Computed values

## antifluorite Be₂B
PBE+D3 results
cell volume V (Z = 4): 91.56 Å³

## Al₂PtRu (P4/mmm, #123)
optB88-vdW results
unit cell volume (4 atoms): 55.71 Å³

## Zn₃Be₃SiGe₅As₁₂ (C2, #5)
r²SCAN results
unit cell volume: 1009 Å³
number of atoms in the cell: 48

## C10H12ClF6N4OPPtS (P-1)
r2SCAN+rVV10 results
volume of the conventional unit cell: 807.3 Å³
number of formula units Z: 2

## Heusler Pd₂MnGe (Fm3̄m, #225)
r²SCAN results
cell volume: 236.8 Å³
number of atoms in the cell: 16

## BaSn (Cmcm)
PET-OMAD-S (machine-learned potential) results
unit-cell volume: 305.5 Å³
number of formula units Z: 4

## BiIn₂Sb (P4mm, #99)
GGA-PBEsol results
unit-cell volume (Z = 1): 113.6 Å³
volume per atom: 28.41 Å³

## Al₂Co₃B₂ (Cmmm, #65)
r²SCAN results
unit cell volume (Z = 2): 134.1 Å³

## orthorhombic Ag2SO4 (Fddd)
vdW-DF3-opt2 results
unit cell volume (Z = 8): 769.4 Å³

## Ca3V2O8 (C2)
GGA-PBEsol results
unit-cell volume: 326.5 Å³
number of atoms in the cell: 26
volume per atom: 12.56 Å³

## Ga₂O₃ (R3m, #160)
MACE-MPA-0 (machine-learned potential) results
unit-cell volume (hexagonal axes): 158.7 Å³
number of atoms in the cell: 15

## AlIn₃P₂As₂ (P3m1, #156)
LDA results
unit cell volume: 199.2 Å³
number of formula units Z: 1